At the r²SCAN level, As1 B1 Ba1 F10 in Pnma, no. 62 shows an electron density of states mass of 1.3 m_e, an effective density of conduction states at 300 K of 3.8e+19 per cm³, a distance to the next conduction band of 0.17 eV, a hole density of states mass of 19 m_e, an effective density of valence states at 300 K of 2.1e+21 per cm³ and a distance to the next valence band of 0.00 eV. At the r²SCAN level, LaY7O12 in C2/c (at 600 K) shows a frequency below which heat is carried (50%) of 53 cm-1 and a frequency below which heat is carried (90%) of 154 cm-1. At the r²SCAN level, Ba2 Ga3 Pd1 in Fmmm, no. 69 (remark: doubtful) shows a mean distance to the nearest neighbour of 2.830 Å and a lattice constant c of 15.02 Å. At the GGA-PBEsol level, Hf2 N1 Zn1 in R-3m, no. 166 shows a volume of 15.1 Å³/atom. According to r2SCAN+rVV10, C7H5N3OS in P21/c has a hole mass (at 10° from [10−1]) of 3.2 m_e, a hole mass (at 20° from [101]) of 6.2 m_e and a hole mass (along b) of 10 m_e. According to r2SCAN+rVV10, C10H12O3 in P21 has a shear modulus of 6.1 GPa, a Young's modulus of 16.4 GPa, a Poisson ratio of 0.33, a density of 1.43 g/cm³, a hydrostatic bulk modulus of 13.6 GPa and a universal anisotropy index of 2.7. At the HSE level, C substituting for As (C<sub>As</sub>) in As2 Ca2 Mg1 in Cmc2<sub>1</sub>, no. 36 (at (0, 0.18, 0.75), Wyckoff 4a) (remark: further charges may be stable) shows a transition level above valence band (0/-1) of 0.53 eV and a transition level below conduction band (0/-1) of 1.37 eV. At the r²SCAN level, Se1 Ti1 Zr1 in P4/nmm, no. 129 shows a bulk modulus of 85 GPa. At the r²SCAN level, Ag2 Ca1 In2 in P4/nmm, no. 129 shows a density of 6.70 g/cm³. At the r²SCAN level, a (010) slab of Sc5 Te2 in Cmcm, no. 63 (Sc termination above Te and 2 Sc) shows a work function of 2.48 eV. At the r²SCAN level, a neutral Al-on-Co antisite defect (Al<sub>Co</sub>) (next to 8 Co and 4 Nb) in Al1 Co5 Nb1 Ti1 in P4/mmm, no. 123 (32-site supercell) shows a mean outward shift of the defect site's first shell of neighbours of 0.045 Å and a largest shift of a host atom of 0.152 Å. According to r²SCAN, La2 Mg2 N1 Sb2 in I4/mmm, no. 139 has a states at Fermi level with spin-orbit coupling of 0.30 per eV per atom. According to optB88-vdW, As2 La8 S3 Sb3 in C2/m, no. 12 (uniaxial [001] strain of +1%) has a density of states within about 0.4 eV of the Fermi level of 0.402 states/eV per atom. According to r²SCAN, a (101) slab of Er1 Ir1 Si1 in Pnma, no. 62 has a surface energy of 1.45 J/m2. According to r²SCAN, MgZrIrIn in F-43m has a mean longitudinal polar phonon of 23 meV. At the r²SCAN level, EuCu2Si2 in I4/mmm shows a unscreened plasma energy of free electrons of 4.23 eV, a least unscreened plasma energy over polarisations of 3.91 eV, a lowest plasmon of 15.34 eV, a sunlight absorbed by an opaque piece of 44 %, a daylight through a 10 nm film of 37 % and a width of hyperbolic range of 0.00 eV. According to rVV10+SOC, Cu1 Ga1 Mg1 Pd1 in F-43m, no. 216 has a bulk modulus of 101 GPa. At the r2SCAN+rVV10 level, Br2 Cs2 I2 Mg1 in I4/mmm, no. 139 shows a field gradient Vzz (Br) of 11.8 ×10²¹ V/m², a field gradient's asymmetry (Br) of 0.00, a quadrupole coupling size (Br) of 87.7 MHz and a highest NQR line (Br) of 43.9 MHz. At the HISS level, a (100) slab of Ba1 Cu1 P1 S4 in I-4, no. 82 (t<sub>film</sub> = 13.5 Å) shows a computed smallest direct gap of 3.942 eV. At the HSE06 + spin-orbit coupling level, n-type carriers in P2 S6 Sn1 in R3, no. 146 shows a Seebeck coefficient at 300 K (doping 1e+18 per cm³) of -402 μV/K, a Seebeck coefficient at 300 K (doping 1e+19 per cm³) of -214 μV/K, a Seebeck coefficient at 300 K (doping 1e+20 per cm³) of -102 μV/K and a Seebeck coefficient at 300 K (doping 1e+21 per cm³) of -71 μV/K. At the r²SCAN level, CuSO4 in Pnma shows a gap slope with pressure of -19.0 meV/GPa, a computed gap slope with log volume of 1.25 eV, a computed least direct gap slope with log volume of 0.68 eV, a log moment slope with log volume of -0.11 and a hydrostatic bulk modulus of 65.7 GPa. According to r²SCAN, Cu12 Ga3 Ge1 in P4/mmm, no. 123 has an electrons per atom (filled shells, Ge 4s) of 1.6, a band centre from the Fermi level (filled shells, Ge 4s) of -9.14 eV, an electrons per atom (filled shells, Ge 4p) of 3.4 and a band centre from the Fermi level (filled shells, Ge 4p) of -4.28 eV. At the r²SCAN level, Al1 Pd1 Sr1 Zn2 in Imm2, no. 44 shows a unscreened plasma energy of free electrons of 5.47 eV, a least unscreened plasma energy over polarisations of 4.10 eV, a lowest plasmon of 10.92 eV, a plasmonic quality −ε1/ε2 at 633 nm of 1.3, a sunlight absorbed by an opaque piece of 25 % and a daylight through a 10 nm film of 32 %. At the GGA-PBEsol level, SrMgTaPt2 in I-4m2 shows a formation energy of -0.53 eV/atom. According to r2SCAN with HSE06 band edges, F substituting for Se (F<sub>Se</sub>) in 2H-zinc selenide (optimal growth conditions for forming the defect) has a formation energy with Fermi level in mid gap of 1.21 eV. At the r²SCAN level, Ga5 Ir6 Zn1 in Immm, no. 71 shows a formation energy of -0.45 eV/atom. At the r2SCAN+rVV10 level, rutile RuO<sub>2</sub>(110) grown on cubic BaMoO<sub>3</sub>(100) shows a work of separation of 2.51 J/m², a shortest distance across of 1.82 Å and a contact potential of 2.25 eV. At the r²SCAN level, Na2 Sc3 Te6 in C2/m, no. 12 shows a magnetic moment of 0.00 μB/atom. According to PBEsol+DMFT, vanadium monoselenide in Pnma, no. 62 has a computed band gap of 0.00 eV. At the r2SCAN+rVV10 level, Sn2Sb2Te5 in P-3m1 shows a mean Bader basin volume (Sn) of 25.3 Å³, a mean Bader basin volume (Sb) of 26.4 Å³ and a mean Bader basin volume (Te) of 37.5 Å³. According to GW (G0W0@r2SCAN), Ca2MnI6 in P-31m (at 1 GPa) has a computed band gap of 4.68 eV. According to r²SCAN, Ni3 Pt3 Sc2 in Pmmm, no. 47 (remark: metallic, and in good metals electrons carry most of the heat) has a bulk over shear modulus of 2.02, a longitudinal sound speed of 4.99 km/s, a transverse sound speed of 2.72 km/s, a mean sound speed of 3.04 km/s, a Debye temperature of 373 K and a minimum lattice thermal conductivity of 0.99 W/(m K).